compound & space group & functional & remark & net magnetisation [μB per formula unit] \\
\hline
CeRhGe & Pnma & r2SCAN meta-GGA & - & 0.95 \\
Mo2MnN3 & No. 123 & r2SCAN meta-GGA & - & 0.00 \\
In3Mn2Li3O8 & No. 156 & r²SCAN+U & - & 0.00 \\
CrCdNa2F7 & No. 46 & PBE+U & another spin order may be lower & 3.00 \\